| compound | symmetry | theory | birefringence Δn at 589 nm for a photon energy below the direct gap | sub-direct-gap refractive index n(589 nm) |
|---|---|---|---|---|
| Cu3Mo2O8(OH)2 | P-1 | r2SCAN+U with independent particles and r2SCAN+U's gap, at 589 nm | 0.125 | 2.23 |